Simulation summary

Crystal, Symmetry, Functional, Remark, Magnetic moment [μB/formula unit]
As2 Fe1 Ru1 V2, Pm, r²SCAN, -, 0.00
Pt1 S1 Sn1, P2_13, HSE06, -, 0.00
YAsSe, Pnma, r²SCAN, -, 0.00
Ag8 Ti1, I4/mmm, r2SCAN-L, another spin order may be lower, 1.80
Al2 Co1 Ni1, P4/mmm, LDA, -, 0.49
CoTa2, Fm-3m, revTPSS, another spin order may be lower, 0.97
LuCu2O4, I41/a, r²SCAN, -, 0.00
Mg1 P4 Te1, Pmn2_1, r2SCAN+rVV10, -, 0.00
D022 TaPd3, -, RPBE, -, 0.00
manganese molybdate, I-4, r2SCAN+U+rVV10, -, 0.00
Cr1 O6 Sn2 Ta1, R3, r2SCAN+rVV10, -, 0.00
Al2 Au1 Ir4 Zr1, P4/mmm, r²SCAN, -, 0.00
IrInAs, F-43m, r²SCAN, -, 0.00
chalcopyrite GaAlAs2, I-42d, r²SCAN, -, 0.00
Mo2 O23 P4 Si4, P-1, r2SCAN+U, -, 0.00
Fe2 Ga1 In1 Rh4, P4/mmm, r²SCAN, -, 8.82
tin disulfide, P6_3mc, PBE, -, 0.00
Y5Ir2Te2, Cmce, r2SCAN+rVV10, -, 1.0
Co1 Fe5 Ni6, Immm, PBEsol, another spin order may be lower, 18.34
Co2 Pd1 Sc3, P4/mmm, HSE06, -, 0.84
Al9 Cd1 Mn1 Mo1, P-6m2, PBE+rVV10L, another spin order may be lower, 1.11
Ba3 O10 Ta3, Cmmm, r²SCAN, -, 0.00
Se2 Te2 Ti1 V1, Pm, PBE+D3(BJ), another spin order may be lower, 1.25
α-tellurium dioxide, -, r2SCAN+U+rVV10, -, 0.00